Dy$_2$O$_5$V (P2$_1$/c, monoclinic) by r²SCAN+U -> net magnetisation without the 4f contribution 0.00 μB per formula unit